Computed values

Within DFT (r2SCAN), Mo3In on amorphous Al2O3 (remark: a learned potential made the glass; this method failed a lab check: effective work function on HfO₂) is found to have an effective gate work function φ_m,eff of 4.069 eV.
Ti3W on amorphous Al2O3 was studied in DFT (r2SCAN) (remark: a learned potential made the glass; this method failed a lab check: effective work function on HfO₂), where its effective gate work function φ_m,eff equals 3.694 eV.
Al on amorphous HfSiO4 was studied in DFT (r2SCAN) (remark: a learned potential made the glass; this method failed a lab check: effective work function on HfO₂), where its effective gate work function φ_m,eff equals 3.914 eV.
Within DFT (r2SCAN), a crystalline Mo3WC4/HfO2 stack, interfacial oxygen 7 nm⁻² (remark: a learned potential made the glass; this method failed its lab check) is found to have an effective gate work function φ_m,eff of 4.671 eV.
Within DFT (r2SCAN), a largely disordered Mo3Sr/HfO2 stack, interfacial oxygen 7 nm⁻² (remark: a learned potential made the glass; this method failed its lab check) is found to have an effective gate work function φ_m,eff of 3.560 eV.
a BiRe/HfO2 stack was studied in DFT (r2SCAN) (remark: a learned potential made the glass; this method failed a lab check: effective work function on HfO₂), where its effective gate work function φ_m,eff equals 4.313 eV.
a largely disordered TiZr/Al2O3 stack, interfacial oxygen 4.5 nm⁻² was studied in DFT (r2SCAN) (remark: a learned potential made the glass; this method failed its lab check), where its effective gate work function φ_m,eff equals 3.351 eV.
Within DFT (r2SCAN), an Al3Os/HfO2 stack (remark: a learned potential made the glass; this method failed a lab check: effective work function on HfO₂) is found to have an effective gate work function φ_m,eff of 3.54 eV.